Computed values

[DFT (r2SCAN)] Ca5P3H [#193]: electronic permittivity by r2SCAN = 7.82
[DFT (r2SCAN)] ilmenite MgTiO3: electronic permittivity by r2SCAN = 4.38